Computed values

Ti3Ga2N [P4_132, cubic] by r²SCAN with the coupling to phonons -> r2SCAN Sommerfeld coefficient 13.58 mJ/(mol K²)
Sr2Mg3Zn2 [C2/m, monoclinic] by DFT (r2SCAN) -> electrical resistivity at 300 K 24.0 uOhm cm
Th2Ni17-type Yb2Co17 by DFT (r2SCAN) -> distance between nearest cobalt atoms 2.29 Å, Yb–Co nearest-neighbor distance 2.87 Å
Pr4SiSe3 [I4/mmm, tetragonal] by r²SCAN+rVV10 -> shear modulus 44 GPa, elastic modulus (E) 111 GPa
Fm-3m KF(100) on R-3m RbYS2(11-20), fit 2 by r²SCAN+rVV10 -> separation work 0.483 J/m², shortest film–substrate distance 2.19 Å, dipole potential step across the interface -1.97 eV
CrCoAl2 [P4/mmm] by DFT (PBEsol) -> computed energy gap 0.00 eV
BaAl2Te4 [Cccm, orthorhombic] by r²SCAN with spin–orbit coupling -> undoped Seebeck coefficient at 900 K in the density-of-states scattering model -953 μV/K
BaGd2PdO5 [P4/mbm, tetragonal], T/K = 300 by DFT (r2SCAN) -> lattice heat conductivity 3.1 W/m-K, lattice contribution to thermal conductivity in the isotopically pure limit 3.1 W/m-K, lattice thermal conductivity of a polycrystal with 100 nm grains 2.5 W/m-K, lattice contribution to the thermal diffusivity 1.3 mm²/s, constant-volume heat capacity 2.45 MJ/(m³ K), heat-capacity-weighted mean anharmonic linewidth relative to frequency (%) 3.0
HfAuGa2 [P4/mmm] by DFT (r2SCAN) -> modulus of the gallium nuclear quadrupole coupling e²Qq/h 38.0 MHz, highest NQR transition frequency for Ga 19.0 MHz
Cu6Zn6Sn [Immm, orthorhombic] by DFT (r2SCAN) -> plasma energy ħω_p 5.17 eV, Fermi velocity vF (rms) 8.01 ×10⁵ m/s, ρλ 15.7 ×10⁻¹⁶ Ω m², min. plasma freq. 4.94 eV, highest plasma frequency ωp in any direction 5.30 eV, ρλ along the most favorable axis 15.1 ×10⁻¹⁶ Ω m²
B2 LiMg [Pm-3m] by DFT (r2SCAN) -> absorption cross section per particle volume (C_abs/V) for a small sphere immersed in water, 400 to 700 nm 17 μm²/μm³, absorption cross section per particle volume (C_abs/V) for a small sphere immersed in water, 700 to 1350 nm 5.1 μm²/μm³
Ba3In2GeSi [Imm2, orthorhombic] by DFT (r2SCAN) -> Vzz(Ge) -5.22 ×10²¹ V/m², asymmetry parameter of the electric field gradient at Ge 0.61, modulus of the germanium nuclear quadrupole coupling e²Qq/h 24.7 MHz, highest NQR transition frequency for Ge 3.99 MHz, Vzz(Si) -1.90 ×10²¹ V/m², asymmetry parameter of the electric field gradient at Si 0.85
SnTa3Te6 [P6_3/mcm, hexagonal] by r²SCAN+rVV10 -> colour parameter L* 69, a* coordinate in CIELAB color space -3, color parameter b* 0.00, C*ab 3
ordered CuIn0.5Ga0.5 [P4/mmm, tetragonal], using the Ir2InGa cell parameters by hybrid DFT (HSE06) -> computed energy gap 0.00 eV
SrIn2O4 [Pnma, orthorhombic], biaxially strained by +1.6% in the (001) plane by DFT (r2SCAN) -> lowest zone-centre optic mode frequency (negative when imaginary) 66.93 cm-1, mean electronic dielectric constant ε∞ 4.226, orientationally averaged refractive index in the long-wavelength limit 2.056
ordered Mg0.2Cd0.2Hg0.6S [R3m, rhombohedral], biaxially strained by -1.5% in the (10-10) plane by PBEsol+D3(BJ) -> E_strained − E_unstrained 2.295 meV per atom, direction-averaged in-plane stress σip (positive for tension) -1.020 GPa
Fe5Co3 [Im-3m, cubic] by DFT (PBEsol) -> average volume per atom 11.0 A^3/atom
Ag(111) contact to LaFeO3(110), fit 3 by r²SCAN+rVV10 with HSE06 band edges (remark: this method failed a lab check: a barrier's change between two metals on one substrate) -> n-type barrier height 1.33 eV, p-type barrier height 2.33 eV
ordered Cs0.5Rb0.5CaP [P4mm, tetragonal] by PBE0 -> computed min. direct gap 3.262 eV
ordered Hf0.25Ti0.75Mn [P4/mmm, tetragonal] by DFT (r2SCAN) -> average imaginary part of the interband relative permittivity (800–2500 nm) 21
Ba2Rh2Zn [R-3m, rhombohedral] by r²SCAN+rVV10 -> exfoliation energy 28.4 meV/Å^2, energy of exfoliation 99 meV per atom, exfoliation energy without layer relaxation 34.5 meV/Å^2, interlayer binding energy for an energetically more favourable stacking 29.6 meV/Å^2, monolayer DOS at EF 0.49 per eV per atom
CaSc2O4 [Fd-3m, cubic] by DFT (r2SCAN) -> Vzz(Ca) 0.00 ×10²¹ V/m², Vzz(Sc) -3.42 ×10²¹ V/m², asymmetry parameter of the electric field gradient at Sc 0.00, modulus of the scandium nuclear quadrupole coupling e²Qq/h 18.2 MHz, highest NQR transition frequency for Sc 3.89 MHz, Vzz(O) -1.81 ×10²¹ V/m²
6R-TaSe2 [R3m, rhombohedral] by r²SCAN+rVV10 -> enthalpy of formation -0.93 eV atom⁻¹
MnNbS4 [C2/m, monoclinic] by r²SCAN+rVV10 -> N(EF) 0.32 per eV per atom
Zr5Ru4Pt [P4/mmm, tetragonal] by DFT (r2SCAN) -> enthalpy of formation -0.75 eV atom⁻¹
Ni3InSn5 [P6/mmm, hexagonal] by DFT (r2SCAN) -> distance between nearest nickel atoms 2.59 Å, Ni–Sn nearest-neighbor distance 2.59 Å, In–Sn nearest-neighbor distance 3.47 Å
Na4Au2BiAs [Amm2] by DFT (r2SCAN) -> me* along a 0.088 m0, electron m* (∥ b) 0.42 m0, electron effective mass along [001] 0.86 m0
Ta2FeAl3 [P63/mmc] by DFT (r2SCAN) -> R at λ = 450 nm 51 %, R at λ = 550 nm 51 %, R at λ = 633 nm 51 %, R at λ = 650 nm 51 %
NiAl(110) grown on La2O2S(0001), fit 2 by r²SCAN+rVV10 -> shortest film–substrate distance 1.86 Å, dipole potential step across the interface 1.93 eV
Lu2GeO5 [C2/c, monoclinic] by DFT (r2SCAN) -> frequency of the highest phonon mode 866 cm-1, highest LO phonon frequency at Γ 862 cm-1, mean vibrational frequency 353 cm-1, Debye temperature θD from the average phonon frequency 677 K, largest gap in the phonon spectrum 85 cm-1, ZPE 65.6 meV per atom
Y2ZnIn [Fm-3m, cubic], biaxially strained by +1.5% in the (110) plane by DFT (PBEsol) -> lowest zone-centre optic mode frequency (negative when imaginary) 96.32 cm-1
Ba4PaN4 [C2/m, monoclinic] by r²SCAN+rVV10 -> D(EF) with spin-orbit interaction 0.16 per eV per atom